compound	space group	system	method	result
orthorhombic Hf7Co2As2	Imm2, No. 44	-	r²SCAN	distance to the convex hull 46 meV/atom; cohesion energy 6.04 eV atom⁻¹; density of states at the Fermi level 0.67 per eV per atom; Sommerfeld constant without mass enhancement 17.5 mJ/(mol K²); ρ_calc 12.18 g/cm3; ΔE_f with SOC -0.618 eV atom⁻¹
monoclinic Ba2Pd6GaGe	C2/m, No. 12	-	r²SCAN	distance to the convex hull 33 meV/atom; cohesion energy 4.20 eV atom⁻¹; density of states at the Fermi level 0.36 per eV per atom; Sommerfeld constant without mass enhancement 8.6 mJ/(mol K²); ρ_calc 8.03 g/cm3
tetragonal Zr2ZnGa	P4/mmm, No. 123	-	r²SCAN	distance to the convex hull 78 meV/atom; cohesion energy 4.37 eV atom⁻¹; density of states at the Fermi level 0.77 per eV per atom; Sommerfeld constant without mass enhancement 7.24 mJ/(mol K²); ρ_calc 7.13 g/cm3
Y3Cu8MgO16	P1	element: Mg	r2SCAN+U, harmonic, at constant volume	harmonic lattice specific heat at T = 298 K at the r²SCAN+U level 535 J/(mol K)
cubic LiYRuH6	F-43m, No. 216	element: Li	a learned potential, harmonic, on a structure that the potential relaxed and DFT didn't	upper-to-lower edge frequency ratio of the lowest phonon band gap (machine-learning potential, 1 if no gap) 1.06; zero-point energy from a machine-learned potential 150.9 meV/atom; MLIP vibrational entropy S_vib at 298 K 106.2 J/(mol K); average vibrational frequency of Li from a machine-learning potential 256 cm-1; one-dimensional root-mean-square displacement of lithium at 298 K (MLIP) 0.144 Å
tetragonal W4MoC4	I4/m, No. 87	-	PBEsol+DMFT	γ_el 12.672 mJ/(mol K²)
Ru2Zn3	P4132	-	r²SCAN	distance to the convex hull 20 meV/atom; cohesion energy 3.52 eV atom⁻¹; density of states at the Fermi level 0.39 per eV per atom; Sommerfeld constant without mass enhancement 4.65 mJ/(mol K²); ρ_calc 9.33 g/cm3
Fe2VGe	Fm-3m	-	r²SCAN	distance to the convex hull 62 meV/atom; cohesion energy 4.61 eV atom⁻¹; density of states at the Fermi level 0.34 per eV per atom; Sommerfeld constant without mass enhancement 3.20 mJ/(mol K²); ρ_calc 8.22 g/cm3
rhombohedral Sr3BiO6	R-3, No. 148	-	r²SCAN	phonon entropy at 50 K 25 J/(mol K); phonon entropy at 100 K 81 J/(mol K); phonon entropy at 200 K 186 J/(mol K); phonon entropy at 298 K 267 J/(mol K); phonon entropy at 600 K 428 J/(mol K); phonon entropy at 1000 K 552 J/(mol K)
monoclinic KLiMnO2	C2/m, No. 12	-	r2SCAN+U	C_V at 50 K 20.0 J/(mol K); C_V at 100 K 48.5 J/(mol K); C_V at 200 K 85.0 J/(mol K); C_V at 298 K 102.0 J/(mol K); C_V at 600 K 118.0 J/(mol K); C_V at 1000 K 122.5 J/(mol K)
tetragonal RbIn4	I4/mmm, No. 139	-	ab initio molecular dynamics (r2SCAN, at a learned potential's melting point)	ΔH_fus (AIMD) 70.0 kJ/mol; volume change on melting 11.6 %; V_solid at the calculated melting point T_m (ab initio MD) 33.01 Å³/atom; melt density from ab initio molecular dynamics at the calculated melting temperature 4.91 g/cm3; average atomic diffusion coefficient in the melt at the calculated melting point (AIMD) 1.9 10⁻⁵ cm²/s; electronic DOS at E_F of the melt from ab initio molecular dynamics at the calculated melting temperature 0.47 per eV and atom
orthorhombic Sc2HfCo2	Cmmm, No. 65	-	r²SCAN	distance to the convex hull 68 meV/atom; cohesion energy 5.02 eV atom⁻¹; density of states at the Fermi level 0.50 per eV per atom; Sommerfeld constant without mass enhancement 5.90 mJ/(mol K²); ρ_calc 7.00 g/cm3; ΔE_f with SOC -0.245 eV atom⁻¹
rhombohedral Sb2Se2S	R-3m, No. 166	element: Sb	r2SCAN+rVV10, harmonic, at constant volume	r2SCAN harmonic phonon heat capacity at 298 K 121.0 J/(mol K)
orthorhombic InGa3Al2Sb6	Pmm2, No. 25	-	r²SCAN	lowest q = 0 optical phonon frequency ν_opt (minus sign if imaginary) 38.63 cm-1; mean linear expansion coefficient α at 300 K 5.499 ×10⁻⁶ K⁻¹; Grüneisen parameter at 300 K 0.666; isobaric heat capacity C_p at T = 300 K 282.7 J/(mol K); entropy (298.15 K) 447.4 J/(mol K)
trigonal ZrTa3V8	P3m1, No. 156	-	r²SCAN	distance to the convex hull 33 meV/atom; cohesion energy 5.65 eV atom⁻¹; density of states at the Fermi level 1.16 per eV per atom; Sommerfeld constant without mass enhancement 32.9 mJ/(mol K²); ρ_calc 9.44 g/cm3; ΔE_f with SOC -0.073 eV atom⁻¹
tetragonal Mo2Ga	I4/mmm, No. 139	-	r²SCAN	distance to the convex hull 102 meV/atom; cohesion energy 4.78 eV atom⁻¹; density of states at the Fermi level 0.84 per eV per atom; Sommerfeld constant without mass enhancement 5.91 mJ/(mol K²); ρ_calc 9.48 g/cm3